First-principles data

Formula, Space group, Case, Method, Remark, Result
CaHf7O15, P-1, -, r2SCAN meta-GGA, -, r2SCAN band gap without spin-orbit coupling 4.60 eV
(11-20)-oriented BaAuGa2 surface, R-3m, 8.8 Å slab, TM, -, calculated band gap 0.0 eV
Pd4BiAs, C2/c, -, r2SCAN meta-GGA, -, nearest-neighbour Pd–As distance 2.48 Å; nearest-neighbour Pd–Bi distance 2.81 Å
PbBi2TiO6, R3, -, r2SCAN meta-GGA, -, mean atomic volume 15 Å^3/atom
Ga4NP3, Pmm2, -, GGA-PBEsol, without LO-TO splitting, highest-frequency Γ mode without LO–TO splitting 547 1/cm
Pd2Ag2Zn, I4/mmm, -, r2SCAN meta-GGA, -, formation energy from the elements -0.3 eV per atom
AsSeS glass (atomic ratio As:Se:S = 13:56:31), -, -, r2SCAN+rVV10, a learned potential made the glass, Born effective charge averaged over As atoms 1.64 e; Born effective charge averaged over S atoms -0.44 e; Born effective charge averaged over Se atoms -0.14 e
YGa3Al2, C2/c, -, r2SCAN meta-GGA, -, closest Ga–Ga contact distance 2.54 Å; nearest-neighbour Ga–Al distance 2.61 Å; nearest-neighbour Y–Ga distance 3.01 Å
LaPdSbO6, P312, N replacing O, r2SCAN with HSE06 band edges, -, acceptor level (-/0) above Ev 2.50 eV; acceptor level (-/0) below Ec 1.05 eV
Nb0.5V0.5Si2, P6222, random solid solution, r2SCAN meta-GGA, -, ΔE_mix 27.3 meV/atom; regular-solution coefficient of the mixing energy 0.328 eV per shared site; net spin magnetic moment per atom 0.00 μB/atom; ρ 5.22 g/cm3; excess volume relative to Vegard's law 0.6 %
Zr2CoGa2, C2/m, -, r2SCAN meta-GGA, -, nearest-neighbour Co–Ga distance 2.37 Å; nearest-neighbour Zr–Co distance 2.73 Å; nearest-neighbour Zr–Ga distance 2.79 Å
BaNd2ZnO5, I4/mcm, -, r2SCAN meta-GGA, -, stiffness coefficient c11 211 GPa; stiffness coefficient c12 95.1 GPa; stiffness coefficient c13 76.8 GPa; stiffness coefficient c33 237 GPa; stiffness coefficient c44 68.4 GPa; stiffness coefficient c66 71.8 GPa
(11-20)-oriented TiIrGe surface, P-6m2, 8.5 Å slab, r2SCAN meta-GGA, -, WF 4.6 eV
Ni2Au3CuSn6, P-31c, -, r2SCAN meta-GGA, -, a 7.189 Å; c-axis lattice parameter 10.65 Å; ρ 10.34 g/cm3; average nearest-neighbor distance 2.629 Å; minimum distance from Sn to its nearest neighbors 2.625 Å; distance from Sn to its farthest first-shell neighbor 2.864 Å
Ti4N5, I4/m, -, "r2SCAN+DMFT at 600 K with a fixed double counting, paramagnetic", -, DMFT-calculated electronic gap of the paramagnet 0.0 eV; DMFT quasiparticle mass enhancement m*/mb 1.10; DMFT Sommerfeld coefficient per mole of formula units 5.2 mJ/(mol K²); highest DMFT-calculated instantaneous local moment along the quantization axis 1.35 μB; largest screened local moment along one axis from paramagnetic DMFT 0.03 μB
NiPtCr2O6, R3, -, r2SCAN+U, -, ρ 7.45 g/cm3; formation energy with respect to competing phases 19 meV/atom
AgCuZnSnTe4, I-4, Sb on Sn's site, r2SCAN+rVV10 with HSE06 band edges, -, donor level (0/+) above Ev 0.14 eV; donor level (0/+) below Ec 0.30 eV
Mg2ZrTaN4, P2/m, -, HSE06 hybrid DFT, doubtful: it includes the strain energy of another functional's geometry, formation energy from the elements -1.3 eV per atom
Mg2HgSe3, Cc, -, r2SCAN + SOC, -, thermoelectric power of the undoped crystal along its lowest-resistivity direction at 900 K -633 μV/K; Seebeck coefficient S of the undoped material at 900 K along the axis of second-highest conductivity -710 μV/K; intrinsic thermopower along the third most conductive direction at 900 K -819 μV/K
SrSn3S4, Pm, -, ensemble Monte Carlo (on r2SCAN's valleys corrected by HSE06), -, "relative decrease in electron velocity between the peak-velocity field and twice that field 16 %; electron vd,max 0.803 10⁷ cm/s; field strength at which the electron drift velocity rises to 90% of its maximum 67 kV/cm; Monte Carlo electron mobility along the field 170 cm²/(V s); average energy per electron in an electric field of 100 kV/cm 0.117 eV; mean electron velocity over the first 50 nm of travel (E = 100 kV/cm) 0.84 10⁷ cm/s"
HfAl2, Cmmm, -, LAK, -, density of states N(E) averaged over approximately EF ± 0.2 eV 0.282 states/eV per atom
ZrNbSnS6, P3m1, -, DFT-LDA, -, density of states N(E) averaged over approximately EF ± 0.2 eV 0.312 states/eV per atom
Sc0.5V0.5N, Fm-3m, random solid solution, r2SCAN meta-GGA, -, mean atomic volume 10 Å^3/atom
SrPtZn, P4/nmm, -, r2SCAN meta-GGA, -, density of states at the Fermi level 0.23 per eV per atom